DFT results

compound, symmetry, theory, remark, result, experimental value
Ca1 Cu1 Pd1 Zn1, R3m, r²SCAN, -, E_hull 76 meV per atom; energy of cohesion 3.30 eV atom⁻¹; D(EF) 0.39 per eV per atom; unrenormalized Sommerfeld coefficient γ0 3.72 mJ/(mol K²); crystal density 5.87 g/cm3, -
La4 Mg1 Zn5, P4/mmm, r²SCAN, -, E_hull 71 meV per atom; energy of cohesion 2.74 eV atom⁻¹; D(EF) 0.76 per eV per atom; unrenormalized Sommerfeld coefficient γ0 17.9 mJ/(mol K²); crystal density 6.08 g/cm3, -
Fe1 Ni9 Zn2, P4/mmm, r²SCAN, -, E_hull 11 meV per atom; energy of cohesion 4.24 eV atom⁻¹; D(EF) 0.61 per eV per atom; unrenormalized Sommerfeld coefficient γ0 17.3 mJ/(mol K²); crystal density 9.03 g/cm3, -
Cu1 Pb1 Sm1, P6₃mc, r²SCAN, 4f levels left out, E_hull 26 meV per atom; D(EF) 0.13 per eV per atom; unrenormalized Sommerfeld coefficient γ0 0.90 mJ/(mol K²); crystal density 10.02 g/cm3; formation energy per atom including spin-orbit coupling -0.532 eV atom⁻¹, -
Se6 Tl2 U1 Zr2, C2/m, r2SCAN+rVV10, -, E_hull 39 meV per atom; energy of cohesion 4.81 eV atom⁻¹; D(EF) 0.37 per eV per atom; unrenormalized Sommerfeld coefficient γ0 9.7 mJ/(mol K²); crystal density 6.90 g/cm3; formation energy per atom including spin-orbit coupling -1.247 eV atom⁻¹, -
C15 LaMg₂, Fd3̄m, r²SCAN, -, E_hull 0.0 meV per atom; energy of cohesion 2.60 eV atom⁻¹; D(EF) 0.74 per eV per atom; unrenormalized Sommerfeld coefficient γ0 5.22 mJ/(mol K²); crystal density 3.67 g/cm3, "Sommerfeld coefficient = 12.69 mJ/(mol K²), density = 3.677 g/cm³"
Ir2TiIn, P4/mmm, r²SCAN, -, E_hull 50 meV per atom; energy of cohesion 5.98 eV atom⁻¹; D(EF) 0.37 per eV per atom; unrenormalized Sommerfeld coefficient γ0 3.52 mJ/(mol K²); crystal density 14.28 g/cm3; formation energy per atom including spin-orbit coupling -0.623 eV atom⁻¹, -
Ba3 Ge5, Cmcm, r²SCAN, -, E_hull 13 meV per atom; energy of cohesion 3.83 eV atom⁻¹; D(EF) 0.44 per eV per atom; unrenormalized Sommerfeld coefficient γ0 8.32 mJ/(mol K²); crystal density 5.51 g/cm3, -
Hf1 Mg3 Zr3, P6₃/m, r²SCAN, -, E_hull 54 meV per atom; energy of cohesion 4.05 eV atom⁻¹; D(EF) 0.75 per eV per atom; unrenormalized Sommerfeld coefficient γ0 12.39 mJ/(mol K²); crystal density 5.54 g/cm3; formation energy per atom including spin-orbit coupling 0.029 eV atom⁻¹, -
Am1 Ba2 Ga1 Se5, P1̄, r2SCAN+rVV10, -, E_hull 8 meV per atom; energy of cohesion 4.44 eV atom⁻¹; D(EF) 0.21 per eV per atom; unrenormalized Sommerfeld coefficient γ0 4.41 mJ/(mol K²); crystal density 6.14 g/cm3; formation energy per atom including spin-orbit coupling -1.826 eV atom⁻¹, -
Ga1 Ge2 Ru3 Sc3, P6̄2m, r²SCAN, -, E_hull 0.0 meV per atom; energy of cohesion 5.41 eV atom⁻¹; D(EF) 0.41 per eV per atom; unrenormalized Sommerfeld coefficient γ0 8.64 mJ/(mol K²); crystal density 7.49 g/cm3, -
Ba2La2Cu2Fe2O11, P4mm, r2SCAN+U, -, E_hull 77 meV per atom; D(EF) 0.08 per eV per atom; unrenormalized Sommerfeld coefficient γ0 3.4 mJ/(mol K²); crystal density 6.60 g/cm3, -
Al1 Ir1 Ti4, C2/m, r²SCAN, -, E_hull 59 meV per atom; energy of cohesion 5.43 eV atom⁻¹; D(EF) 0.64 per eV per atom; unrenormalized Sommerfeld coefficient γ0 9.12 mJ/(mol K²); crystal density 7.16 g/cm3; formation energy per atom including spin-orbit coupling -0.523 eV atom⁻¹, -
B2 Ir3 Pr1, P6/mmm, r²SCAN, 4f levels left out, E_hull 39 meV per atom; D(EF) 0.39 per eV per atom; unrenormalized Sommerfeld coefficient γ0 5.52 mJ/(mol K²); crystal density 14.83 g/cm3; formation energy per atom including spin-orbit coupling -0.663 eV atom⁻¹, -
Ni4 Y3, Cmcm, r²SCAN, -, E_hull 24 meV per atom; energy of cohesion 4.77 eV atom⁻¹; D(EF) 0.70 per eV per atom; unrenormalized Sommerfeld coefficient γ0 11.48 mJ/(mol K²); crystal density 6.56 g/cm3, -
Co1 Si2 Y1, P2₁/m, r²SCAN, -, E_hull 0.0 meV per atom; energy of cohesion 5.30 eV atom⁻¹; D(EF) 0.37 per eV per atom; unrenormalized Sommerfeld coefficient γ0 3.44 mJ/(mol K²); crystal density 5.25 g/cm3, -
Al2 Au5 Sn2, P1̄, r²SCAN, -, E_hull 79 meV per atom; energy of cohesion 3.61 eV atom⁻¹; D(EF) 0.35 per eV per atom; unrenormalized Sommerfeld coefficient γ0 7.38 mJ/(mol K²); crystal density 11.21 g/cm3; formation energy per atom including spin-orbit coupling -0.193 eV atom⁻¹, -
Ba3 In2 Pt7, R3̄m, r²SCAN, -, E_hull 33 meV per atom; energy of cohesion 5.00 eV atom⁻¹; D(EF) 0.46 per eV per atom; unrenormalized Sommerfeld coefficient γ0 13.1 mJ/(mol K²); crystal density 12.85 g/cm3; formation energy per atom including spin-orbit coupling -0.735 eV atom⁻¹, -
Fe1 O6 Ru1 Sn1, P4₂nm, r2SCAN+U, -, E_hull 35 meV per atom; D(EF) 0.03 per eV per atom; unrenormalized Sommerfeld coefficient γ0 0.54 mJ/(mol K²); crystal density 6.18 g/cm3; formation energy per atom including spin-orbit coupling -1.545 eV atom⁻¹, -
Ca1 Pt1 Si2, Cmcm, r²SCAN, -, E_hull 29 meV per atom; energy of cohesion 5.11 eV atom⁻¹; D(EF) 0.29 per eV per atom; unrenormalized Sommerfeld coefficient γ0 2.76 mJ/(mol K²); crystal density 6.67 g/cm3; formation energy per atom including spin-orbit coupling -0.834 eV atom⁻¹, -
Co7 Ti2, Fmmm, r²SCAN, -, E_hull 32 meV per atom; energy of cohesion 4.87 eV atom⁻¹; D(EF) 0.85 per eV per atom; unrenormalized Sommerfeld coefficient γ0 18.09 mJ/(mol K²); crystal density 7.83 g/cm3, -
Cu4 Ga1 Ni1, C2/m, r²SCAN, -, E_hull 48 meV per atom; energy of cohesion 3.93 eV atom⁻¹; D(EF) 0.39 per eV per atom; unrenormalized Sommerfeld coefficient γ0 5.52 mJ/(mol K²); crystal density 9.09 g/cm3, -
PrMg3, Fm-3m, r²SCAN, -, E_hull 0.0 meV per atom; D(EF) 0.45 per eV per atom; unrenormalized Sommerfeld coefficient γ0 4.28 mJ/(mol K²); crystal density 3.46 g/cm3, "density = 3.485 g/cm³ (Fe3Al type, single crystal)"
Ag3 Ni4 O12 Sr1, Im3̄, r2SCAN+U, -, E_hull 54 meV per atom; D(EF) 0.24 per eV per atom; unrenormalized Sommerfeld coefficient γ0 11.2 mJ/(mol K²); crystal density 6.85 g/cm3, -